Calculated properties

Al at the Sn position in cassiterite (SnO2) (under the most favorable growth conditions for the defect) was studied in r2SCAN with HSE06 band edges (remark: further charges may be stable), where its ΔEf(q = +2) with the Fermi energy at the VBM equals 2.48 eV, its ΔEf(q = +1) with the Fermi energy at the VBM equals 2.07 eV, its ΔEf(q = 0) with the Fermi energy at the VBM equals 2.07 eV and its ΔEf(q = -1) with the Fermi energy at the VBM equals 3.18 eV.

Within LDA, C12H12N2S2 in P-1 (at 3 GPa) is found to have a directionally averaged hole effective mass (harmonic mean) of 1.371 m₀.

Within r²SCAN, the niobium aluminum arsenide Nb5AlAs2 in I4/mcm, no. 140 (remark: metallic, and in good metals electrons carry most of the heat) is found to have a B/G ratio of 1.81, a longitudinal wave speed cL of 6.36 km/s, a transverse sound velocity of 3.59 km/s, a vm of 3.99 km/s, a ΘD of 465 K and a κph,min of 1.2 W/(m·K).

Within r2SCAN+rVV10 with HSE06 band edges, F at the Se position in Ag2CdGeTeSe3 in Cm, no. 8 (2a site, fractional coordinates 0.85, 0, 0.71, growth limit where the defect forms most readily) (remark: further charges may be stable) is found to have a ΔEf(q = +1) with the Fermi energy at the VBM of 0.74 eV, a ΔEf(q = -1) with the Fermi energy at the VBM of 1.95 eV and a ΔEf(q = -2) with the Fermi energy at the VBM of 3.21 eV.

the tantalum ruthenium phosphide TaRuP in Pnma, no. 62 was studied in r²SCAN, where its mean Bader effective charge QB of Ta equals 1.41 e, its mean Bader effective charge QB of Ru equals -0.45 e and its mean Bader effective charge QB of P equals -0.96 e.

Sc6Mn5Al7 intermetallic in P63/mcm, no. 193 was studied in r²SCAN, where its N(EF) equals 0.71 per eV per atom.

Within PBEsol+DMFT, VPdGeSi in Pmn21, no. 31 is found to have a highest long-lived on-site d-electron moment in the paramagnetic (PM) phase of 0.753 μ_B, a largest instantaneous d-electron local moment of 2.044 μ_B and a quasiparticle mass enhancement of 1.599.

antiferroelectric NaCN in Pmmn was studied in r²SCAN, where its E above hull equals 191 meV/atom, its cohesive energy equals 4.79 eV atom⁻¹ and its density equals 1.73 g cm⁻³. As measured, NaCN (cubic, Fm-3m) has a density of 1.6 g/cm³.

AuSn4Se2S in P2/m, no. 10 was studied in r2SCAN+rVV10, where its modulus of elasticity in shear equals 24.1 GPa, its modulus of elasticity in tension equals 63.9 GPa, its transverse contraction ratio equals 0.33, its density equals 7.33 g cm⁻³, its incompressibility K equals 60.6 GPa and its A^U equals 2.7.

A (010) slab of Y5Rh4 intermetallic in Pnma, no. 62 was studied in r²SCAN (remark: on (010), next to Rh and Y), where its r²SCAN barrier height Eb for dissociative chemisorption of gaseous N2 equals 0.39 eV, its energy barrier for N2 dissociation from the molecularly adsorbed state (r²SCAN) equals 1.08 eV, its N2 dissociation TS energy (r2SCAN) equals 0.39 eV and its E_ads(dissociated N2, adjacent fragments, r2SCAN) equals -0.69 eV.

Within r²SCAN, Ti3Mn3O in Fd-3m is found to have a modulus of elasticity in shear of 107 GPa and a modulus of elasticity in tension of 252 GPa.

A neutral Zn vacancy in CdZnS2 in Pmc21 (Zn-rich) was studied in r²SCAN, where its change in net magnetic moment equals 0.0 μ_B.

Mg6Pd2Au intermetallic in P42/mnm, no. 136 was studied in r²SCAN, where its CIE 1976 lightness equals 89, its a* value equals 0.00, its CIELAB yellow-blue coordinate b* equals 6 and its CIELAB chroma C* equals 6.

Within HSE06, C10H14Cl6N4Sn in P-1, no. 2 is found to have a theoretical band gap of 3.48 eV.

Within r²SCAN, the iron zinc carbide Fe4ZnC in C2/c, no. 15 is found to have a N(EF) of 0.59 per eV per atom.

Within r2SCAN with HSE06 band edges, Ni on Be's site in BeSiAsP in Cc is found to have a zero-phonon line for hole capture in charge state -1 of 1.10 eV, a reorganization energy for hole capture by the q = -1 defect of 0.14 eV, an avg. phonon energy (h⁺ capture at q = -1) of 36 meV, a Huang–Rhys factor (lower bound) for hole capture in the -1 charge state of 4.0, a classical hole capture barrier (q = -1) of 1.59 eV and a PL peak position for radiative hole capture by the -1 charge state of 0.96 eV.